Computed values

1. Au2O3F (R-3m, #166): SevenNet-0 (machine-learned potential) ΔEf -0.16 eV atom⁻¹
2. Al3Cu5Li12 (Pmm2, #25), ISPIN = 1: DFT (PBE) ΔEf -0.09 eV atom⁻¹
3. C3N4 (Cmcm, #63): r2SCAN+rVV10 ΔEf 0.26 eV atom⁻¹
4. TaRuNa2O6 (P21/c, #14): DFT (r2SCAN) ΔEf -2.14 eV atom⁻¹
5. Ni2MgH6 (Fd-3m, #227): DFT (r2SCAN) ΔEf 0.07 eV atom⁻¹
6. Sc2Co17 (R-3m): DFT (r2SCAN) ΔEf -0.07 eV atom⁻¹
7. AgYTe2 (P3m1, #156): DFT (r2SCAN) ΔEf -1.08 eV atom⁻¹
8. RhLi3H4 (Pmmm, #47): DFT (r2SCAN) ΔEf -0.41 eV atom⁻¹
9. NbGe3 (I4/mmm, #139): DFT (PBEsol) ΔEf 0.06 eV atom⁻¹
10. MnNi3O4 (R-3m, #166): r2SCAN+U ΔEf -1.41 eV atom⁻¹
11. WMoRuB2 (Cmmm): SevenNet-l3i5 (machine-learned potential) ΔEf -0.31 eV atom⁻¹
12. TiNb2Ru3 (P4/mmm): DFT (PBEsol) ΔEf -0.37 eV atom⁻¹